Simulation summary

- Ge₂MgO₆Zn (C2/c), conduction electrons: HSE06 + SOC Seebeck coefficient (1e+18 cm⁻³ doping, 900 K) -499 μV K⁻¹, Seebeck coefficient (1e+19 cm⁻³ doping, 900 K) -303 μV K⁻¹, Seebeck coefficient (1e+20 cm⁻³ doping, 900 K) -128 μV K⁻¹
- SrSiO3 (Pm-3m), electrons: HSE06 + SOC Seebeck coefficient (1e+18 cm⁻³ doping, 900 K) -495 μV K⁻¹, Seebeck coefficient (1e+19 cm⁻³ doping, 900 K) -299 μV K⁻¹, Seebeck coefficient (1e+20 cm⁻³ doping, 900 K) -125 μV K⁻¹
- double perovskite Ba2ScNbO6 (Fm-3m), holes: r²SCAN + SOC Seebeck coefficient (1e+18 cm⁻³ doping, 900 K) 853 μV K⁻¹, Seebeck coefficient (1e+19 cm⁻³ doping, 900 K) 655 μV K⁻¹, Seebeck coefficient (1e+20 cm⁻³ doping, 900 K) 456 μV K⁻¹, Seebeck coefficient (1e+21 cm⁻³ doping, 900 K) 258 μV K⁻¹
- Se₄SiSn (P-42c), free holes: HSE06 + SOC Seebeck coefficient (1e+18 cm⁻³ doping, 900 K) 717 μV K⁻¹, Seebeck coefficient (1e+19 cm⁻³ doping, 900 K) 578 μV K⁻¹, Seebeck coefficient (1e+20 cm⁻³ doping, 900 K) 380 μV K⁻¹, Seebeck coefficient (1e+21 cm⁻³ doping, 900 K) 182 μV K⁻¹